r²SCAN+rVV10 gives face-centered cubic Ag a unit cell volume (4 atoms) of 68.02 Å³.

r²SCAN+rVV10 predicts that PbTlTe2Cl2 (P21/m, #11) has a unit cell volume (Z = 2) of 356.5 Å³.

HSE06 gives Ni2TaB4 (Immm, #71) a unit cell volume (14 atoms) of 119.5 Å³.

r²SCAN predicts that In2ScN3 (P-3m1, #164) has a unit cell volume (6 atoms) of 73.60 Å³.

GFN1-xTB (tight binding) gives NbSi5C6 (P3m1, #156) a unit cell volume of 140.4 Å³ and a number of formula units Z of 1.

r²SCAN gives PdHgLa2O6 (P21/c, #14) a unit cell volume (Z = 2) of 278.2 Å³.

PBEsol gives InAgBa6 (P-6m2, #187) (remark: doubtful) a unit cell volume of 332.4 Å³ and a number of formula units Z of 1.

PBEsol predicts that MgZr3 (Pm-3m) has a unit cell volume of 86.14 Å³ and a number of atoms in the cell of 4.

PBE gives Rh (Fm-3m) a unit cell volume (4 atoms) of 56.14 Å³ and a volume per atom of 14.04 Å³.

r²SCAN+U predicts that Fe2MnO4 (C2/m, #12) has a unit cell volume (Z = 8) of 621.6 Å³ and a volume per atom of 11.10 Å³.

MACE-MPA-0+D3(BJ) (machine-learned potential) gives alpha-Li2O a unit cell volume (Z = 4) of 95.52 Å³ and a volume per atom of 7.960 Å³.

rev-vdW-DF2 predicts that MoNbS2Se2 (Cm, #8) has a unit cell volume (Z = 2) of 239.6 Å³.

PET-OMat-S+D3(BJ) (machine-learned potential) gives BiSbS3 (Cm, #8) a unit cell volume of 742.6 Å³, a number of atoms in the cell of 30 and a volume per atom of 24.75 Å³.

r²SCAN+rVV10 predicts that NbI2Br (C2/m) has a unit cell volume (Z = 4) of 512.5 Å³ and a volume per atom of 32.03 Å³.

rigid-ion Morse (force field) predicts that α-PbO2-type GeO2 (Pbcn, #60) has a unit cell volume of 112.2 Å³ and a number of atoms in the cell of 12.

HSE06 predicts that Ga5P4As (I-4m2, #119) has a unit cell volume of 416.6 Å³ and a number of formula units Z of 2.

PBEsol gives HgCd2Se2Te (P3m1, #156) a unit cell volume of 182.2 Å³ and a number of formula units Z of 1.

LDA gives NbTaN2 (Imm2, #44) a unit cell volume of 84.06 Å³ and a number of atoms in the cell of 8.

r²SCAN predicts that Rb3Ta3O12B2 (P-62m, #189) has a unit cell volume of 267.6 Å³, a number of atoms in the cell of 20 and a volume per atom of 13.38 Å³.

r²SCAN predicts that Al8FeY2 (P4/mmm, #123) has a unit cell volume of 198.7 Å³ and a number of formula units Z of 1.

GFN1-xTB (tight binding) gives SnBi4Se4 (C2/m, #12) a unit cell volume (Z = 2) of 514.2 Å³.

r²SCAN+rVV10 gives Na2GeSe3 (P21/c, #14) a unit cell volume of 621.4 Å³ and a number of formula units Z of 4.

r²SCAN gives CuLaSrTe3 (Pnma, #62) a unit cell volume (Z = 4) of 775.2 Å³.

MACE-MPA-0 (machine-learned potential) predicts that Al8CuRhW2 (P312, #149) has a unit cell volume (Z = 1) of 178.3 Å³.

PBEsol gives TiZrAs2Se2 (Imm2, #44) a unit cell volume of 224.4 Å³ and a number of formula units Z of 2.

optB86b-vdW predicts that Bi4Se2S (R-3m, #166) has a unit cell volume (hexagonal axes) of 622.7 Å³, a number of formula units Z of 3 and a volume per atom of 29.65 Å³.

MACE-MPA-0 (machine-learned potential) gives RbCsC2N2 (Pmm2, #25) a unit cell volume (6 atoms) of 174.0 Å³.

r²SCAN gives V3Cr2Se6 (P312, #149) a unit cell volume of 209.9 Å³ and a number of formula units Z of 1.

MACE-MPA-0 (machine-learned potential) predicts that MnCo3 (Pm-3m) (remark: not the ground state) has a unit cell volume of 44.94 Å³, a number of formula units Z of 1 and a volume per atom of 11.23 Å³.

LDA gives PtMg2Si (P63/mmc, #194) a unit cell volume (Z = 2) of 131.1 Å³ and a volume per atom of 16.38 Å³.

r²SCAN+rVV10 gives RbCuSb2Se2S2 (Cmcm) a unit cell volume of 801.6 Å³, a number of atoms in the cell of 32 and a volume per atom of 25.05 Å³.

HSE06 gives AlFeMn2 (P4/mmm, #123) (remark: doubtful: it relaxed to a cell whose proportions differ from the given one's by over 8%) a unit cell volume of 60.12 Å³, a number of formula units Z of 1 and a volume per atom of 15.03 Å³.